Calculated properties

crystal  space group  method  result
TaPt9In2  P4/mmm  DFT (r2SCAN)  bulk modulus 233 GPa
ordered Mg0.5Cd0.25Zn0.25O  #121  TASK  calculated excess of the least direct gap over the band gap in TASK 0.00 eV
RbNiC2O6  #15  r2SCAN+U  plasma frequency 0.59 eV; rms Fermi velocity 0.59 ×10⁵ m/s; resistivity times mean free path 103 ×10⁻¹⁶ Ω m²; lowest plasma frequency 0.29 eV; highest plasma frequency 0.71 eV; resistivity times mean free path along best axis 71.9 ×10⁻¹⁶ Ω m²
L10 NiCo  -  PBEsol+DMFT  largest lasting moment of a d shell in the paramagnet 1.018 μB; largest instantaneous moment of a d shell 1.668 μB; mass enhancement of the quasiparticles 2.428